First-principles data

We ran hybrid DFT (HSE06) on SrGa2O4 in Ama2 and found that its volume of the conventional unit cell (28 atoms) is 413.6 Å³.